Computed values

formula & space group & method & result \\
\hline
defect chalcopyrite HgGa2S4 & I-4 & B3LYP & unit cell volume 342.2 Å³; number of atoms in the cell 14 \\
BaPt2Al2 & #139 & optPBE-vdW & cell volume V 221.5 Å³; number of atoms in the cell 10 \\
ZrNbCB & #123 & SCAN+rVV10 & unit cell volume (Z = 1) 50.19 Å³; volume per atom 12.55 Å³ \\
KSr2Ir & #166 & r2SCAN+rVV10 & cell volume (hexagonal axes) 538.1 Å³; number of atoms in the cell 12 \\